We ran hybrid DFT (HSE06) on BaAlSiH [P3m1] and found that its net moment is 0.0 μB/atom. We ran hybrid DFT (HSE06) on RbAuF4 (rubidium tetrafluoroaurate) [I4/mcm] and found that its net moment is 0.0 μB/atom.